Task: estimate the r2SCAN meta-GGA result for Zn₂GeS₄ (I-42m).
Answer: constant-volume heat capacity at 50 K 39.9 J/(mol K), constant-volume heat capacity at 100 K 86.8 J/(mol K), constant-volume heat capacity at 200 K 137.2 J/(mol K), constant-volume heat capacity at 298 K 155.4 J/(mol K), constant-volume heat capacity at 600 K 169.4 J/(mol K) and constant-volume heat capacity at 1000 K 172.9 J/(mol K)

Q: What does r2SCAN meta-GGA give for praseodymium indate (PrInO3) (Pnma)?
A: The constant-volume heat capacity at 50 K is 20.0 J/(mol K), the constant-volume heat capacity at 100 K is 48.5 J/(mol K), the constant-volume heat capacity at 200 K is 85.5 J/(mol K), the constant-volume heat capacity at 298 K is 103.0 J/(mol K), the constant-volume heat capacity at 600 K is 118.5 J/(mol K) and the constant-volume heat capacity at 1000 K is 122.5 J/(mol K).

Q: What does r2SCAN meta-GGA give for K₃PuO₄(OH)₂·2H₂O (P2₁/c)?
A: The constant-volume heat capacity at 50 K is 70 J/(mol K), the constant-volume heat capacity at 100 K is 151 J/(mol K), the constant-volume heat capacity at 200 K is 234 J/(mol K), the constant-volume heat capacity at 298 K is 283 J/(mol K), the constant-volume heat capacity at 600 K is 351 J/(mol K) and the constant-volume heat capacity at 1000 K is 389 J/(mol K).

Q: What does r2SCAN meta-GGA give for LaScGe (I4/mmm)?
A: The constant-volume heat capacity at 50 K is 28.5 J/(mol K), the constant-volume heat capacity at 100 K is 55.2 J/(mol K), the constant-volume heat capacity at 200 K is 69.0 J/(mol K), the constant-volume heat capacity at 298 K is 72.0 J/(mol K), the constant-volume heat capacity at 600 K is 74.1 J/(mol K) and the constant-volume heat capacity at 1000 K is 74.7 J/(mol K).

Q: What does r2SCAN meta-GGA give for spinel mercury thiochromite (HgCr2S4)?
A: The constant-volume heat capacity at 50 K is 33.6 J/(mol K), the constant-volume heat capacity at 100 K is 79.8 J/(mol K), the constant-volume heat capacity at 200 K is 135.8 J/(mol K), the constant-volume heat capacity at 298 K is 155.4 J/(mol K), the constant-volume heat capacity at 600 K is 169.4 J/(mol K) and the constant-volume heat capacity at 1000 K is 172.9 J/(mol K).

Q: What does r2SCAN meta-GGA give for SmScSi (I4/mmm)?
A: The constant-volume heat capacity at 50 K is 21.0 J/(mol K), the constant-volume heat capacity at 100 K is 46.8 J/(mol K), the constant-volume heat capacity at 200 K is 65.4 J/(mol K), the constant-volume heat capacity at 298 K is 70.2 J/(mol K), the constant-volume heat capacity at 600 K is 73.5 J/(mol K) and the constant-volume heat capacity at 1000 K is 74.4 J/(mol K).

Q: What does r2SCAN meta-GGA give for Ba3Fe2O5Te (P4/mmm)?
A: The constant-volume heat capacity at 50 K is 66 J/(mol K), the constant-volume heat capacity at 100 K is 140 J/(mol K), the constant-volume heat capacity at 200 K is 213 J/(mol K), the constant-volume heat capacity at 298 K is 241 J/(mol K), the constant-volume heat capacity at 600 K is 265 J/(mol K) and the constant-volume heat capacity at 1000 K is 271 J/(mol K).

Task: estimate the r2SCAN+rVV10 result for ordered Mg₀.₅Cd₀.₅Se (I-42d).
Answer: constant-volume heat capacity at 50 K 18.2 J/(mol K), constant-volume heat capacity at 100 K 32.6 J/(mol K), constant-volume heat capacity at 200 K 43.8 J/(mol K), constant-volume heat capacity at 298 K 46.8 J/(mol K), constant-volume heat capacity at 600 K 49.2 J/(mol K) and constant-volume heat capacity at 1000 K 49.6 J/(mol K)

Task: estimate the r2SCAN meta-GGA result for SrGa₂As₂O₇ (R32).
Answer: constant-volume heat capacity at 50 K 59 J/(mol K), constant-volume heat capacity at 100 K 119 J/(mol K), constant-volume heat capacity at 200 K 188 J/(mol K), constant-volume heat capacity at 298 K 229 J/(mol K), constant-volume heat capacity at 600 K 276 J/(mol K) and constant-volume heat capacity at 1000 K 290 J/(mol K)

Task: estimate the r2SCAN+rVV10 result for CsBaVS₄ (Pnma).
Answer: constant-volume heat capacity at 50 K 67.2 J/(mol K), constant-volume heat capacity at 100 K 109.9 J/(mol K), constant-volume heat capacity at 200 K 144.2 J/(mol K), constant-volume heat capacity at 298 K 158.2 J/(mol K), constant-volume heat capacity at 600 K 170.1 J/(mol K) and constant-volume heat capacity at 1000 K 172.9 J/(mol K)

Task: estimate the r2SCAN+rVV10 result for magnesium thioindate (MgIn2S4) (I-42m).
Answer: constant-volume heat capacity at 50 K 46.9 J/(mol K), constant-volume heat capacity at 100 K 89.6 J/(mol K), constant-volume heat capacity at 200 K 139.3 J/(mol K), constant-volume heat capacity at 298 K 156.8 J/(mol K), constant-volume heat capacity at 600 K 170.1 J/(mol K) and constant-volume heat capacity at 1000 K 172.9 J/(mol K)

Q: What does r2SCAN+U give for Ni₂MnPtO₈ (P2/m)?
A: The constant-volume heat capacity at 50 K is 19 J/(mol K), the constant-volume heat capacity at 100 K is 72 J/(mol K), the constant-volume heat capacity at 200 K is 167 J/(mol K), the constant-volume heat capacity at 298 K is 221 J/(mol K), the constant-volume heat capacity at 600 K is 275 J/(mol K) and the constant-volume heat capacity at 1000 K is 290 J/(mol K).

Task: estimate the r2SCAN meta-GGA result for LiSr₃OsO₆ (R-3c).
Answer: constant-volume heat capacity at 50 K 41 J/(mol K), constant-volume heat capacity at 100 K 110 J/(mol K), constant-volume heat capacity at 200 K 190 J/(mol K), constant-volume heat capacity at 298 K 227 J/(mol K), constant-volume heat capacity at 600 K 260 J/(mol K) and constant-volume heat capacity at 1000 K 270 J/(mol K)

Q: What does r2SCAN meta-GGA give for cuprostibite (dicopper antimonide) (Cu2Sb)?
A: The constant-volume heat capacity at 50 K is 31.5 J/(mol K), the constant-volume heat capacity at 100 K is 57.0 J/(mol K), the constant-volume heat capacity at 200 K is 69.6 J/(mol K), the constant-volume heat capacity at 298 K is 72.3 J/(mol K), the constant-volume heat capacity at 600 K is 74.1 J/(mol K) and the constant-volume heat capacity at 1000 K is 74.7 J/(mol K).
When it is measured, the heat capacity is 76.8 J/(mol K) (290 to 373 K, mean over 17-100 C).

Q: What does r2SCAN meta-GGA give for Ba₂Zn₂AsPO (Cm)?
A: The constant-volume heat capacity at 50 K is 60.9 J/(mol K), the constant-volume heat capacity at 100 K is 114.8 J/(mol K), the constant-volume heat capacity at 200 K is 153.3 J/(mol K), the constant-volume heat capacity at 298 K is 163.8 J/(mol K), the constant-volume heat capacity at 600 K is 171.5 J/(mol K) and the constant-volume heat capacity at 1000 K is 173.6 J/(mol K).

Task: estimate the r2SCAN+U result for Mn2(SO4)3 (R-3).
Answer: constant-volume heat capacity at 50 K 44 J/(mol K), constant-volume heat capacity at 100 K 114 J/(mol K), constant-volume heat capacity at 200 K 209 J/(mol K), constant-volume heat capacity at 298 K 270 J/(mol K), constant-volume heat capacity at 600 K 362 J/(mol K) and constant-volume heat capacity at 1000 K 398 J/(mol K)